Formula  Space group  System  Method  Remark  Theoretical band gap [eV]
La2VNiO6  R-3  +0.5% biaxial strain in the (0001) plane  DFT-HSE06  not the ground state  2.77